Calculated properties

Calculations on Nb5Ga (space group P2/m) with hybrid DFT (HSE06) yield a volume of the unit cell (6 atoms) of 104.0 Å³ and a volume per atom of 17.33 Å³.